Computed values

Task: estimate the r2SCAN+rVV10 result for barium thioaluminate (space group I422, tetragonal).
Answer: mean phonon frequency (Ba) 82 cm-1, mean phonon frequency (Al) 337 cm-1 and mean phonon frequency (S) 245 cm-1

Q: What does r2SCAN+U+rVV10 give for W2NCl8 (space group P-1)?
A: The mean phonon frequency (W) is 148 cm-1, the mean phonon frequency (N) is 463 cm-1 and the mean phonon frequency (Cl) is 196 cm-1.

Q: What does r2SCAN+rVV10 give for CuKS (space group Pnma, orthorhombic)?
A: The mean phonon frequency (K) is 112 cm-1, the mean phonon frequency (Cu) is 138 cm-1 and the mean phonon frequency (S) is 240 cm-1.

Q: What does DFT-r2SCAN give for GdYV2O8 (space group I-4m2)?
A: The mean phonon frequency (Gd) is 136 cm-1, the mean phonon frequency (Y) is 178 cm-1, the mean phonon frequency (V) is 431 cm-1 and the mean phonon frequency (O) is 429 cm-1.

Q: What does DFT-r2SCAN give for Ce2N2Se (space group P-3m1)?
A: The mean phonon frequency (Ce) is 149 cm-1, the mean phonon frequency (N) is 393 cm-1 and the mean phonon frequency (Se) is 133 cm-1.

Q: What does DFT-r2SCAN give for NaTmS<sub>2</sub>O<sub>8</sub> (space group P2<sub>1</sub>/m, monoclinic)?
A: The mean phonon frequency (Na) is 167 cm-1, the mean phonon frequency (Tm) is 131 cm-1, the mean phonon frequency (S) is 697 cm-1 and the mean phonon frequency (O) is 517 cm-1.

Task: estimate the DFT-r2SCAN result for zinc hexafluorostannate (space group R-3, rhombohedral).
Answer: mean phonon frequency (Zn) 190 cm-1, mean phonon frequency (Sn) 222 cm-1 and mean phonon frequency (F) 305 cm-1

Q: What does DFT-r2SCAN give for Zr2TiNi4Sb4 (space group I-42m)?
A: The mean phonon frequency (Zr) is 189 cm-1, the mean phonon frequency (Ti) is 221 cm-1, the mean phonon frequency (Ni) is 198 cm-1 and the mean phonon frequency (Sb) is 145 cm-1.

Q: What does DFT-r2SCAN give for titanium diphosphide (space group Pnma, orthorhombic)?
A: The mean phonon frequency (Ti) is 270 cm-1 and the mean phonon frequency (P) is 285 cm-1.

Task: estimate the DFT-r2SCAN result for scandium tellurate (space group P321, trigonal).
Answer: mean phonon frequency (Sc) 273 cm-1, mean phonon frequency (Te) 261 cm-1 and mean phonon frequency (O) 461 cm-1

Task: estimate the r2SCAN+rVV10 result for MgBi<sub>4</sub>Te<sub>7</sub> (space group P-3m1, trigonal).
Answer: mean phonon frequency (Bi) 70 cm-1, mean phonon frequency (Mg) 169 cm-1 and mean phonon frequency (Te) 91 cm-1

Q: What does r2SCAN+rVV10 give for MnNiTeS (space group R3m, rhombohedral)?
A: The mean phonon frequency (Ni) is 196 cm-1, the mean phonon frequency (Mn) is 157 cm-1, the mean phonon frequency (Te) is 114 cm-1 and the mean phonon frequency (S) is 233 cm-1.

Q: What does DFT-r2SCAN give for ScAgP<sub>2</sub>O<sub>7</sub> (space group C2, monoclinic)?
A: The mean phonon frequency (Ag) is 85 cm-1, the mean phonon frequency (Sc) is 276 cm-1, the mean phonon frequency (P) is 637 cm-1 and the mean phonon frequency (O) is 511 cm-1.

Task: estimate the DFT-r2SCAN result for Ti6Ga2O (space group Fm-3m).
Answer: mean phonon frequency 239 cm-1, Debye temperature of the mean phonon frequency 459 K, widest phonon gap 140 cm-1, zero point energy 44.5 meV/atom and isochoric specific heat at 298 K 0.448 J/(g K)

Q: What does DFT-r2SCAN give for Al<sub>2</sub>Ru (space group I4/mmm, tetragonal)?
A: The mean phonon frequency (Ru) is 199 cm-1 and the mean phonon frequency (Al) is 314 cm-1.

Task: estimate the r2SCAN+rVV10 result for AlTlS<sub>2</sub> (space group C2/c, monoclinic).
Answer: mean phonon frequency (Tl) 39 cm-1, mean phonon frequency (Al) 333 cm-1 and mean phonon frequency (S) 231 cm-1